Simulation summary

We ran r2SCAN+rVV10 on Pb3EuCl8 (R-3m) and found that its first-stage gravimetric Cl2 release capacity is 20.1 %.